Simulation summary

A sheet of Mo1 S3 Se1 W1 (Pmn2_1) (N = 3 layers) was studied in DFT (LDA) (remark: doubtful), where its surface electron affinity (EA) equals 5.0 eV.

The (1-11) face of Ag2 S1 Se3 Sn1 Sr1 (P1) (terminated by SeS over SrAg2Sn, from the bulk band edges) was studied in r2SCAN+rVV10, where its surface electron affinity (EA) equals 4.7 eV.

Within HSEsol, the (010) face of Cd2 Hg1 S5 Zn2 (Cm) (7.9 Å thick film) is found to have a surface electron affinity (EA) of 4.0 eV.

Within r2SCAN+U, the (001) face of B1 Cs1 Fe1 O11 P3 (Pnma) (terminated by 2 O over O, from the bulk band edges) is found to have a surface electron affinity (EA) of 5.2 eV.